We ran r2SCAN+rVV10 on Nb3SIBr6 [P3m1, #156] and found that its m* of holes parallel to the (001) plane is 6.5 mₑ and its c-axis hole effective mass is 7.3 mₑ.

We ran r2SCAN+rVV10 on SrSnSe2 [R-3m, #166] and found that its m* of holes parallel to the (001) plane is 0.42 mₑ and its c-axis hole effective mass is 0.34 mₑ.

We ran DFT-r2SCAN on Na3SmTm2O6 [C2/m, #12] and found that its hole effective mass along the b axis is 2.9 mₑ, its a-axis hole mass mh,a is 2.9 mₑ and its hole effective mass perpendicular to the ab plane is 4.3 mₑ.

We ran r2SCAN+rVV10 on K3PrNd2S6 [C2/m, #12] and found that its a-axis hole mass mh,a is 0.71 mₑ, its hole effective mass along the b axis is 0.71 mₑ and its hole effective mass perpendicular to the ab plane is 3.3 mₑ.

When C15H10CdO6 [P2/c, #13] is calculated with r2SCAN+rVV10, the c-axis hole effective mass is 1.7 mₑ and the hole effective mass along the b axis is 1.8 mₑ.

When LiHgCl3 [Cmc2_1, #36] is calculated with r2SCAN+rVV10, the c-axis hole effective mass is 1.9 mₑ, the a-axis hole mass mh,a is 3.4 mₑ and the hole effective mass along the b axis is 6.8 mₑ.

When EuRuO4 [Pbcn] is calculated with DFT-r2SCAN, the a-axis hole mass mh,a is 7.2 mₑ, the hole effective mass along the b axis is 7.2 mₑ and the c-axis hole effective mass is 7.5 mₑ.

When LiAgC2 [P-6m2, #187] is calculated with DFT-r2SCAN, the m* of holes parallel to the (001) plane is 1.3 mₑ and the c-axis hole effective mass is 1.4 mₑ.

When Na3Ce2AgSe6 [C2/m] is calculated with r2SCAN+rVV10, the m*h (5° off [101]) is 2.0 mₑ, the hole effective mass along the b axis is 5.3 mₑ and the m*h (6° off [10−1]) is 6.9 mₑ.

When GeAs2O4 [P2_1/c, #14] is calculated with DFT-r2SCAN, the effective hole mass along a direction tilted 4° from the c axis is 1.1 mₑ, the hole effective mass along the b axis is 2.9 mₑ and the hole mass 4° off the bc-plane normal is 7.7 mₑ.

We ran r2SCAN+rVV10 on SrAs2 [P2_1/c, #14] and found that its hole eff. mass (19° from a) is 0.53 mₑ, its hole effective mass along the b axis is 0.67 mₑ and its effective mass of holes at 19° to the ab-plane normal is 2.4 mₑ.

When KMgCo2Cl8 [P-1] is calculated with r2SCAN+U+rVV10, the hole effective mass mh* at 18° from [010] is 3.0 mₑ, the m*h (8° off [01−1]) is 11 mₑ and the hole mass 8° off the bc-plane normal is 16 mₑ.

When IrVI6 [P-31m, #162] is calculated with r2SCAN+U+rVV10, the m* of holes parallel to the (001) plane is 2.9 mₑ and the c-axis hole effective mass is 5.3 mₑ.

We ran DFT-r2SCAN on Sr2CaAlO4F [Fmmm, #69] and found that its c-axis hole effective mass is 1.5 mₑ, its a-axis hole mass mh,a is 2.2 mₑ and its hole effective mass along the b axis is 3.6 mₑ.

When La2NCl2F [Ibam, #72] is calculated with DFT-r2SCAN, the c-axis hole effective mass is 0.95 mₑ and the a-axis hole mass mh,a is 16 mₑ.

When TlFeMo2O8 [P-3m1, #164] is calculated with r2SCAN+U, the m* of holes parallel to the (001) plane is 7.5 mₑ and the c-axis hole effective mass is 1.9 mₑ.